Calculated properties

At the r2SCAN level, orthorhombic Pd5AuSn4 in Immm shows a volume of the unit cell of 384.4 Å³ and a number of atoms in the cell of 20.

At the r2SCAN+rVV10 level, Ag5SbPON in P1 shows a volume of the unit cell of 1220 Å³ and a number of formula units Z of 8.